Electrons in Mg3Zr2TiN6 (C2/m) was studied in HSE06 with spin–orbit coupling, where its highest power factor over relaxation time (300 K) equals 11 ×10¹⁰ W/(m K² s), its highest power factor over relaxation time (600 K) equals 31 ×10¹⁰ W/(m K² s) and its highest power factor over relaxation time (900 K) equals 53 ×10¹⁰ W/(m K² s).
Holes in Sr3B2N4 (Pm-3m) was studied in HSE06 with spin–orbit coupling, where its highest power factor over relaxation time (300 K) equals 10 ×10¹⁰ W/(m K² s), its highest power factor over relaxation time (600 K) equals 25 ×10¹⁰ W/(m K² s) and its highest power factor over relaxation time (900 K) equals 35 ×10¹⁰ W/(m K² s).
Electrons in calcium ferrite-type MgAl2O4 (Pnma) was studied in r²SCAN with spin–orbit coupling, where its highest power factor over relaxation time (600 K) equals 7.2 ×10¹⁰ W/(m K² s) and its highest power factor over relaxation time (900 K) equals 13 ×10¹⁰ W/(m K² s).
P-type conduction in Ag2GeHgSe2Te2 (C2, No. 5) was studied in HSE06 with spin–orbit coupling, where its highest power factor over relaxation time (300 K) equals 9.7 ×10¹⁰ W/(m K² s), its highest power factor over relaxation time (600 K) equals 29 ×10¹⁰ W/(m K² s) and its highest power factor over relaxation time (900 K) equals 47 ×10¹⁰ W/(m K² s).
P-type conduction in rock-salt aluminium nitride was studied in HSE06 with spin–orbit coupling, where its highest power factor over relaxation time (300 K) equals 23 ×10¹⁰ W/(m K² s), its highest power factor over relaxation time (600 K) equals 63 ×10¹⁰ W/(m K² s) and its highest power factor over relaxation time (900 K) equals 110 ×10¹⁰ W/(m K² s).
Within r²SCAN with spin–orbit coupling, p-type conduction in CsNdTe2 (R-3m, No. 166) is found to have a highest power factor over relaxation time (300 K) of 3.6 ×10¹⁰ W/(m K² s), a highest power factor over relaxation time (600 K) of 9.6 ×10¹⁰ W/(m K² s) and a highest power factor over relaxation time (900 K) of 17 ×10¹⁰ W/(m K² s).
Electron transport in AlCNSi (P3m1, No. 156) was studied in r²SCAN with spin–orbit coupling, where its highest power factor over relaxation time (300 K) equals 23 ×10¹⁰ W/(m K² s), its highest power factor over relaxation time (600 K) equals 59 ×10¹⁰ W/(m K² s) and its highest power factor over relaxation time (900 K) equals 100 ×10¹⁰ W/(m K² s).
Electron transport in C12H12Br2CdN2O2 (P-1, No. 2) was studied in r²SCAN with spin–orbit coupling, where its highest power factor over relaxation time (300 K) equals 5.7 ×10¹⁰ W/(m K² s), its highest power factor over relaxation time (600 K) equals 8.5 ×10¹⁰ W/(m K² s) and its highest power factor over relaxation time (900 K) equals 9.4 ×10¹⁰ W/(m K² s).